Computed values

[MS2] Zn3Se2Te in No. 44 (remark: doubtful: it includes the strain energy of another functional's geometry): enthalpy of formation = -0.56 eV atom⁻¹
[optB86b-vdW] SiP2O7 in Pa-3: enthalpy of formation = -2.35 eV atom⁻¹
[PET-OMAD-S (machine-learned potential)] MgAg4P2 in No. 136: enthalpy of formation = -0.05 eV atom⁻¹
[r2SCAN+rVV10] C8H7BrO2Ru in No. 2: enthalpy of formation = -0.25 eV atom⁻¹
[SG4] Au2CuSn3 in No. 63 (remark: doubtful: it includes the strain energy of another functional's geometry): enthalpy of formation = -0.17 eV atom⁻¹
[HSE06] ordered In0.875Al0.125Sb in No. 216: enthalpy of formation = -0.23 eV atom⁻¹
[r2SCAN+D3(BJ)] ZrO5 in Cmcm (remark: doubtful): enthalpy of formation = -1.12 eV atom⁻¹
[r2SCAN] Ag5Ga2Al2 in No. 12: enthalpy of formation = 0.04 eV atom⁻¹